At the r²SCAN+U level, AgPb₂PuO₆ (R3, rhombohedral) shows a calculated band gap of 1.39 eV.
According to HSE06, LiMn₃(HSeO₃)₆(SeO₃)₂ (R-3, rhombohedral) has a calculated band gap of 3.27 eV.
According to HSE06, Bi₃AsTe₂ (C2/c, monoclinic) has a calculated band gap of 0.00 eV.
According to HISS+SOC, the (001) surface plane of CsAuSe₃ (C2/c, monoclinic) (thickness t = 14.1 Å) has a calculated band gap of 2.70 eV.